Formula	Space group	Case	Method	Remark	Result	expt.
trigonal SrGaGeH	P3m1	+3% (0001) biaxial strain	PBEsol on HSE06 bands + SOC	-	μn (directional avg., T = 300 K) 5921 cm²/(V s); mean mobility of electrons parallel to the strained plane at T = 300 K 7591 cm²/(V s); electron mobility μe normal to the strain plane at 300 K 2581 cm²/(V s); μp at 300 K (isotropic average) 468.3 cm²/(V s); average hole drift mobility in the plane of strain at 300 K 492.2 cm²/(V s); hole mobility perpendicular to the strained plane at 300 K 420.5 cm²/(V s)	-
Ba3Al2Sn2	Immm	-	r2SCAN	-	ρ(300 K) 96.6 uOhm cm	-
orthorhombic NbO2F	Pmma	-	r²SCAN, harmonic	-	lowest optical phonon frequency ω_opt(Γ) in r2SCAN (< 0 if imaginary) -84 cm^-1; highest Γ-point phonon frequency without LO-TO splitting (r2SCAN) 940 cm^-1; min. cell-doubling phonon freq. (r2SCAN, imaginary as negative) -61 cm^-1; phonon ω_min (r2SCAN, negative if imaginary, else 0) -84 cm^-1; maximum phonon frequency (r2SCAN) 1018 cm^-1	-
RbErS2	R-3m	-	HSE06	4f levels left out	calculated direct gap Eg^dir 3.94 eV	-
Sb2Te3	R-3m	sheet, 1 layer	PET-OMat-S+D3(BJ) (machine-learned potential)	-	cleavage energy 0.38 J m-2	-
LuPO4	Cmcm	-	PBEsol	-	αK_T (PBEsol, 300 K) 2.89 MPa/K; PBEsol thermal expansion anisotropy (spread over the three axes) at 300 K 11.8 ×10⁻⁶ K⁻¹	-
tetragonal Rb2UO4	I4/mmm	-	r2SCAN	-	calculated density 5.92 g/cc; energy relative to the most stable decomposition products -90 meV per atom; cohesive energy 5.46 eV per atom	-
antiperovskite Ca3NSb	-	-	PET-OMAD-S (machine-learned potential)	-	lattice thermal conductivity (κxx + κyy + κzz)/3 at 300 K 5.933 W/m-K; κl,avg (300 K, no isotope scattering) 6.023 W/m-K	-
hexagonal ZnO	P6_3mc	-	PBE	-	average electron effective mass 0.12 m0	ZnO (wurtzite, P63mc): electron mass 0.24 m_e
NaMgSi	P4/nmm	-	PBE	-	calculated density 1.77 g/cc; energy relative to the most stable decomposition products 130 meV per atom; cohesive energy 2.33 eV per atom; density of states at the Fermi energy 0.62 per eV per atom	-
hexagonal CsNbPo3	P6_3/mmc	-	r²SCAN+rVV10	-	formation energy per atom -0.53 eV per atom	-
Hg3Sb2	P-3m1	-	PBEsol	doubtful	V/N 26.6 Å³/atom	-
KCu4P2	Cmmm	-	r²SCAN+rVV10	-	V/N 17.0 Å³/atom	-
tetragonal ordered LaSb0.5P0.5	P4/mmm	-	PBEsol	-	calculated Eg 0.00 eV	-
rock-salt SrS	-	-	PET-OMat-S (machine-learned potential)	-	formation energy per atom -2.16 eV per atom	formation enthalpy -113.1 kcal/mol (298 K)
monoclinic Co3Al4	C2/m	-	PBEsol	-	formation energy per atom -0.24 eV per atom	-